First-principles data

- Cr₂S₃O₁₂ in R3̄, No. 148: r2SCAN+rVV10 conventional cell volume (hexagonal axes, Z = 6) 1242 Å³